First-principles data

orthorhombic CaTiO3 in Pnma / rigid-ion Morse (force field) / unit cell volume (Z = 4): 224.7 Å³
As2AuNa5 in P6_3/mmc / r2SCAN meta-GGA / unit cell volume: 397.4 Å³ / number of formula units Z: 2 / volume per atom: 24.84 Å³
Bi2Mg2Sr in P-3m1 / r2SCAN+rVV10 / unit cell volume: 158.2 Å³ / number of atoms in the cell: 5
AgBiMg in P4/nmm / r2SCAN meta-GGA / unit cell volume (Z = 2): 141.7 Å³ / volume per atom: 23.62 Å³